Simulation summary

When TiAlSi (space group P-62m) (on the lattice of ScAlSi) is calculated with r2SCAN, the basal-plane ρ$_{e}$-ph at 300 K is 148.0 μΩ-cm, the c-axis electron-phonon resistivity at 300 K is 147.3 μΩ-cm, the electron-phonon mass enhancement parameter λ is 1.558 and the mean free path l$_{e}$ of conduction electrons at 300 K is 2.136 nm.
We ran PBEsol on the Ca-Ag-In compound CaAgIn (space group I4/mmm, No. 139) (in the CaMgIn lattice) and found that its basal-plane ρ$_{e}$-ph at 300 K is 25.46 μΩ-cm, its c-axis electron-phonon resistivity at 300 K is 74.75 μΩ-cm, its electron-phonon mass enhancement parameter λ is 0.705 and its mean free path l$_{e}$ of conduction electrons at 300 K is 4.478 nm.
When the barium strontium platinum germanide BaSrPtGe (space group R3m, No. 160) is calculated with r2SCAN, the basal-plane ρ$_{e}$-ph at 300 K is 47.84 μΩ-cm, the c-axis electron-phonon resistivity at 300 K is 1149 μΩ-cm, the electron-phonon mass enhancement parameter λ is 0.315 and the mean free path l$_{e}$ of conduction electrons at 300 K is 7.277 nm.
When RuNi3Si8 (space group Pm-3m) (+1.6% biaxial strain in the (001) plane) is calculated with PBEsol, the basal-plane ρ$_{e}$-ph at 300 K is 12.91 μΩ-cm, the c-axis electron-phonon resistivity at 300 K is 13.68 μΩ-cm, the electron-phonon mass enhancement parameter λ is 0.236 and the mean free path l$_{e}$ of conduction electrons at 300 K is 16.46 nm.